Calculated properties

Calculations on Cu2MgSiTe4 in Amm2, #38 with SevenNet-l3i5 (machine-learned potential) yield an E_form of -0.22 eV atom⁻¹.

With DFT-r2SCAN, we obtain for Ga4Pt4Ba in P42/nmc, #137 an E_form of -0.77 eV atom⁻¹.